Simulation summary

Crystal & Space group & Theory & Cell volume per atom [Å³ per atom] \\
\hline
HfTa2Ge2 & P4/mbm, no. 127 & PBEsol & 17 \\